Ni3Ca2N2 (Cmce) | DFT-r2SCAN | average Bader volume per Ca atom 13.7 Å^3 | average Bader volume per Ni atom 18.7 Å^3 | average Bader volume per N atom 12.2 Å^3
Mg6In3Al (P-3m1) | DFT-r2SCAN | average Bader charge of Mg 0.90 e | average Bader charge of In -1.29 e | average Bader charge of Al -1.54 e
calcium magnesium nitride (P-3m1), hole-type charge carriers | HSE06+SOC | absolute Seebeck coefficient S(T = 900 K) at doping level N = 1e+18 cm⁻³ 789 uV/K | absolute Seebeck coefficient S(T = 900 K) at doping level N = 1e+19 cm⁻³ 591 uV/K | absolute Seebeck coefficient S(T = 900 K) at doping level N = 1e+20 cm⁻³ 395 uV/K | absolute Seebeck coefficient S(T = 900 K) at doping level N = 1e+21 cm⁻³ 214 uV/K
VCr2Te4 (C2/m) | DFT-PBEsol | minority-spin electron-phonon coupling constant λ 0.63 | transport EPC parameter in the minority spin channel 0.64
AuPd3Ca (Imma) | DFT-r2SCAN | density of states at the Fermi level with spin-orbit coupling 0.45 per eV per atom
AuK2Br2Cl2 (Fmmm) | DFT-HSE06 | largest absolute integrated magnetization in any Au atomic sphere 0.40 μB | largest absolute integrated magnetization in any Br atomic sphere 0.12 μB
amorphous As22Ge21Se51S6 | r²SCAN+rVV10 (remark: a learned potential made the glass; this method failed its lab check; its conductivities tend to be low) | k_AF (T = 100 K) 0.140 W/(m K) | k_AF (T = 150 K) 0.149 W/(m K) | k_AF (T = 200 K) 0.154 W/(m K) | k_AF (T = 250 K) 0.156 W/(m K) | k_AF (T = 400 K) 0.158 W/(m K) | k_AF (T = 500 K) 0.159 W/(m K)
AlMgSr3 (Cmcm) | DFT-r2SCAN | lightness (L*) 77 | a* coordinate in CIELAB color space 2 | CIELAB b* (+ yellow, − blue) -3 | chroma C* 3